Calculated properties

With r2SCAN, we obtain for CoKS$_3$Zr (space group Cmcm, no. 63) an energy separation to the next valence band of the same spin of 0.08 eV.